Crystal  Space group  Case  Functional  Result
C34H32Cl4CuN6O2  No. 2  -  r2SCAN+rVV10  EFG Vzz (Cu) -4.64 ×10²¹ V/m²; electric field gradient asymmetry η at the copper nucleus 0.13; abs(CQ) for Cu 24.7 MHz; frequency of the uppermost Cu NQR line 12.4 MHz; EFG Vzz (O) -19.1 ×10²¹ V/m²; electric field gradient asymmetry η at the oxygen nucleus 0.89
Ru6CoAg  P4/mmm  Pd substituting for Co, 1 in 4  DFT-PBEsol  substitution energy E_sub 0.44 eV